| Crystal | Space group | System | Method | Remark | Result |
|---|---|---|---|---|---|
| MgHgZn2Se4 | I-42m | Li substitutional on Mg (Li_Mg) | DD-RSH-CAM | - | charge-state transition level (−1/+1) referenced to the VBM 0.65 eV; charge-state transition level (−1/+1) under the CBM 1.87 eV |
| SrCaSe2 | P4/nmm | La on Ca's site | HSE06 hybrid DFT | further charges may be stable | charge-state transition level (0/+1) referenced to the VBM 2.95 eV; donor ionization energy (0/+1) 0.04 eV |
| BWO | Pca21 | O-site vacancy (V_O), 4a (0.24, 0.5, 0.78) | DD-RSH-CAM | further charges may be stable | charge-state transition level (0/+2) referenced to the VBM 3.18 eV; charge-state transition level (0/+2) under the CBM 0.77 eV |
| leiteite (zinc metaarsenite) | - | As on the Zn site (As_Zn) | DD-RSH-CAM | - | charge-state transition level (0/+1) referenced to the VBM 3.82 eV; donor ionization energy (0/+1) 2.20 eV; acceptor ionization energy (−1/0) 4.47 eV; charge-state transition level (−1/0) under the CBM 1.54 eV |